Simulation summary

InAsSe (space group Pnma), at 300 K by r²SCAN+rVV10 → median group velocity vg of the heat carriers in the direction of maximum thermal conductivity 1.6 km s⁻¹, median lifetime of heat-carrying phonons along the direction of highest thermal conductivity 22 ps
Sr2NCl (space group R-3m), temp. 600 K by r2SCAN → median group velocity vg of the heat carriers in the direction of maximum thermal conductivity 1.9 km s⁻¹, median lifetime of heat-carrying phonons along the direction of highest thermal conductivity 2.4 ps
GaCrSe3 (space group Cmc2_1), temp. 300 K by r²SCAN+rVV10 → v_median of heat carriers along the axis of smallest κ 1.3 km s⁻¹, median phonon scattering time for heat-carrying modes in the direction of poorest heat conduction 120 ps
SrBiSbO6 (space group P-31c), temp. 300 K by r2SCAN → median group velocity vg of the heat carriers in the direction of maximum thermal conductivity 2.1 km s⁻¹, median lifetime of heat-carrying phonons along the direction of highest thermal conductivity 16 ps
Sn(NH2)2F2 (space group C2/m), temp. 300 K by r²SCAN+rVV10 → median group velocity vg of the heat carriers in the direction of maximum thermal conductivity 4.6 km s⁻¹, median lifetime of heat-carrying phonons along the direction of highest thermal conductivity 5.0 ps
SrCu(SeO3)2 (space group C2/c), at 600 K by r2SCAN → v_median of heat carriers along the axis of smallest κ 1.3 km s⁻¹, median phonon scattering time for heat-carrying modes in the direction of poorest heat conduction 4.0 ps
monoclinic GeAs, temp. 300 K by r²SCAN+rVV10 → v_median of heat carriers along the axis of smallest κ 0.80 km s⁻¹, median phonon scattering time for heat-carrying modes in the direction of poorest heat conduction 59 ps
Na5Nd4Si4O16F (space group I-4), temp. 300 K by r2SCAN → median vg (heat carriers) 2.4 km s⁻¹
NiCo3O8 (space group R-3m), at 300 K by r²SCAN+U+rVV10 → median group velocity vg of the heat carriers in the direction of maximum thermal conductivity 4.3 km s⁻¹, median lifetime of heat-carrying phonons along the direction of highest thermal conductivity 25 ps
Ba2YInS5 (space group Cmc2_1), temp. 300 K by r²SCAN+rVV10 → median group velocity vg of the heat carriers in the direction of maximum thermal conductivity 1.6 km s⁻¹, median lifetime of heat-carrying phonons along the direction of highest thermal conductivity 9.1 ps
RbLiHfS3 (space group Cmcm), temp. 600 K by r2SCAN → median group velocity vg of the heat carriers in the direction of maximum thermal conductivity 2.0 km s⁻¹, median lifetime of heat-carrying phonons along the direction of highest thermal conductivity 3.7 ps
SrAl2Te4 (space group I422), temp. 600 K by r²SCAN+rVV10 → median group velocity vg of the heat carriers in the direction of maximum thermal conductivity 1.5 km s⁻¹, median lifetime of heat-carrying phonons along the direction of highest thermal conductivity 3.8 ps
BaTb2O4 (space group Pnma), at 600 K by r2SCAN → median group velocity vg of the heat carriers in the direction of maximum thermal conductivity 1.9 km s⁻¹, median lifetime of heat-carrying phonons along the direction of highest thermal conductivity 2.9 ps
GeP2 (space group Pbam), temp. 300 K by r²SCAN+rVV10 → median group velocity vg of the heat carriers in the direction of maximum thermal conductivity 2.5 km s⁻¹, median lifetime of heat-carrying phonons along the direction of highest thermal conductivity 27 ps
Ge3O4 (space group P42/mbc), at 600 K by r2SCAN → median group velocity vg of the heat carriers in the direction of maximum thermal conductivity 2.7 km s⁻¹, median lifetime of heat-carrying phonons along the direction of highest thermal conductivity 9.5 ps
CrTeSe4 (space group P2/m), temp. 300 K by r²SCAN+rVV10 → v_median of heat carriers along the axis of smallest κ 0.96 km s⁻¹, median phonon scattering time for heat-carrying modes in the direction of poorest heat conduction 43 ps